DFT results

Q: What does r2SCAN+rVV10 give for a-Ga₂₇Ge₅Se₆₈ (remark: a learned potential made the glass)?
A: The mass per unit volume is 4.56 g/cc.

Task: estimate the r²SCAN result for AgAl₅ (space group #47).
Answer: theoretical density 4.140 g/cc, mean NN distance 2.813 angstrom, length of lattice vector a 2.813 angstrom, unit-cell edge length b 3.975 angstrom, lattice parameter c 8.710 angstrom and average first-shell bond length around the Al site 2.837 angstrom

Q: What does HSE06 give for Cu8Ti15TaO40 (space group P1)?
A: The theoretical density is 4.97 g/cc and the formation energy ΔE_cp relative to the most competing phases is 68 meV per atom.

Task: estimate the r²SCAN result for Zn₂ZrGeN₄ (space group #6).
Answer: theoretical density 6.15 g/cc, formation energy ΔE_cp relative to the most competing phases 44 meV per atom and cohesive energy per atom 4.64 eV/atom

Q: What does r2SCAN+rVV10 give for mercury(II) telluride (space group #164)?
A: The theoretical density is 8.05 g/cc, the formation energy ΔE_cp relative to the most competing phases is 97 meV per atom, the cohesive energy per atom is 1.69 eV/atom and the electronic density of states at the Fermi level N(E_F) is 0.03 per eV per atom.
As measured, HgTe (F-43m) has a density of 8.079 g/cm³ (single crystal, 290 K) and a cohesive energy of 295 kJ/mol (heats of formation).

Q: What does r²SCAN give for Ca₂CuIn₃ (space group #8)?
A: The theoretical density is 5.47 g/cc, the formation energy ΔE_cp relative to the most competing phases is 39 meV per atom, the cohesive energy per atom is 3.00 eV/atom and the electronic density of states at the Fermi level N(E_F) is 0.42 per eV per atom.

Task: estimate the HSE06 result for Cs₂CuAuO₄ (space group #38).
Answer: theoretical density 5.176 g/cc, mean NN distance 2.129 angstrom, lattice parameter c 12.38 angstrom and average first-shell bond length around the Cs site 3.237 angstrom

Q: What does r²SCAN give for Hf6C5 (space group C2/m)?
A: The theoretical density is 12.51 g/cc, the formation energy ΔE_cp relative to the most competing phases is -14 meV per atom, the cohesive energy per atom is 8.02 eV/atom and the electronic density of states at the Fermi level N(E_F) is 0.21 per eV per atom.

Task: estimate the r²SCAN result for NdCo₃Ga₂ (space group #191).
Answer: theoretical density 8.31 g/cc

Task: estimate the r2SCAN+rVV10 result for a-Sb₃₁Ge₇Se₆₂ (remark: a learned potential made the glass).
Answer: mass per unit volume 5.05 g/cc

Q: What does r2SCAN+rVV10 give for Y₂Cu₃As₄ (space group #129)?
A: The theoretical density is 6.97 g/cc, the formation energy ΔE_cp relative to the most competing phases is 9 meV per atom, the cohesive energy per atom is 4.54 eV/atom and the electronic density of states at the Fermi level N(E_F) is 0.18 per eV per atom.

Q: What does HSE06 give for MgHg₂S₃ (space group #9)?
A: The theoretical density is 5.826 g/cc, the mean NN distance is 2.489 angstrom, the length of lattice vector a is 7.137 angstrom, the unit-cell edge length b is 12.36 angstrom, the lattice parameter c is 7.159 angstrom and the interaxial angle β in the conventional cell is 109.6 degrees.

Q: What does r2SCAN+rVV10 give for amorphous Al62Zr24Mg14 oxide (remark: a learned potential made the glass)?
A: The mass per unit volume is 3.80 g/cc.

Task: estimate the r²SCAN result for YCoAl₂ (space group #63).
Answer: theoretical density 4.75 g/cc, formation energy ΔE_cp relative to the most competing phases 15 meV per atom, cohesive energy per atom 4.50 eV/atom and electronic density of states at the Fermi level N(E_F) 0.74 per eV per atom

Task: estimate the r2SCAN+rVV10 result for calcium cyanate (space group #9).
Answer: theoretical density 2.73 g/cc and cohesive energy per atom 6.10 eV/atom

Task: estimate the r2SCAN+rVV10 result for Nd₂PdTe₃ (space group #62).
Answer: theoretical density 7.67 g/cc and formation energy ΔE_cp relative to the most competing phases -9 meV per atom